DFT results

We ran r2SCAN+rVV10 on AlB2-type YSi₂(101̄0)/MoP(101̄0) and found that its work of separation (WoS) is 1.65 J/m^2, its d_min (film–substrate) is 2.17 Å and its contact potential difference (CPD) is -0.82 eV.

When C28H22Br4O4 in P-1 is calculated with HSE06 hybrid DFT, the calculated band gap is 1.32 eV.